First-principles data

compound; symmetry; functional; remark; magnetic moment [μB/formula unit]
P3 V5; P6_3/mcm; r2SCAN; -; 0.09
Ni2 Se3; R-3c; r2SCAN; -; 0.00
NaPH2; C2/c; r²SCAN+rVV10; -; 0.00
Fe2 Pd1 Ru1; Pmmm; PBE; another spin order may be lower; 4.77
Ag1 Cu1 Ge1 Hg1 Te4; I-4; HSE06+D3; -; 0.00
Ac1 As1 O4; I4_1/a; r2SCAN; -; 0.00
Fe6 Ni1 Pd1; P4/mmm; optB88-vdW; another spin order may be lower; 16.64
Mn5Ga3; Cmmm; r2SCAN; -; 0.00